Computed values

DFT-r2SCAN run on Sc2SnSe2Te2 (space group P1, triclinic) finished: conventional cell volume = 399.2 Å³, number of formula units Z = 2, volume per atom = 28.52 Å³
DFT-HSE06 run on MgLi2GeTe4 (space group I-42m, tetragonal) finished: conventional cell volume (Z = 2) = 493.4 Å³, volume per atom = 30.84 Å³
r2SCAN+rVV10+SOC run on Zn3PbSe4 (space group P-43m, cubic) finished: conventional cell volume = 209.0 Å³, number of formula units Z = 1, volume per atom = 26.13 Å³
r2SCAN0 run on YBa26O26N (space group Fm-3m, cubic) finished: conventional cell volume = 4486 Å³, number of atoms in the cell = 216, volume per atom = 20.77 Å³
vdW-DF-cx run on MnSe2 (space group P-3m1, trigonal) finished: conventional cell volume = 60.29 Å³, number of formula units Z = 1
SevenNet-0 (machine-learned potential) run on In3Ni4Si3 (space group Pm, monoclinic) (remark: doubtful: it relaxed to a cell whose proportions differ from the given one's by over 8%) finished: conventional cell volume (10 atoms) = 158.8 Å³
DFT-r2SCAN run on B2 RhAl (space group Pm-3m) finished: conventional cell volume (2 atoms) = 26.40 Å³
DFT-r2SCAN run on BeZnMgO3 (space group Cc, monoclinic) finished: conventional cell volume (48 atoms) = 470.9 Å³